{"formula": "ThGe", "sg": "No. 194", "xc": "r²SCAN", "conventional cell volume (4 atoms) [Å³]": 111.7}
{"formula": "AuCoS2", "sg": "No. 166", "xc": "GGA-PBEsol", "conventional cell volume (hexagonal axes) [Å³]": 195.2, "number of atoms in the cell": 12}
{"formula": "LiGe3SbTe5", "sg": "No. 160", "xc": "r²SCAN", "conventional cell volume (hexagonal axes, 30 atoms) [Å³]": 842.4, "volume per atom [Å³]": 28.08}
{"formula": "CaF2-type nickel disilicide", "xc": "GFN1-xTB (tight binding)", "conventional cell volume [Å³]": 179.7, "number of atoms in the cell": 12, "volume per atom [Å³]": 14.97}